DFT results

When La4CuGe3 (Pmm2) is calculated with DFT-r2SCAN, the convex hull distance ΔE_hull is 121 meV/atom, the energy of cohesion is 4.65 eV per atom, the N(E_F) is 0.53 per eV per atom, the γ_bare is 10.08 mJ/(mol K²) and the density is 6.47 g/cm^3.
We ran DFT-r2SCAN on Sc2RhCuGa4 (Amm2) and found that its convex hull distance ΔE_hull is 1 meV/atom, its energy of cohesion is 4.28 eV per atom, its N(E_F) is 0.38 per eV per atom, its γ_bare is 7.12 mJ/(mol K²) and its density is 6.87 g/cm^3.